Computed values

NbAsO5 (P4/nmm) was studied in MS1, where its ΔH_f equals -2.02 eV per atom.
Within r²SCAN+U, the yttrium neptunium plutonium oxide Y2NpPuO8 (P-1) is found to have a ΔH_f of -3.56 eV per atom.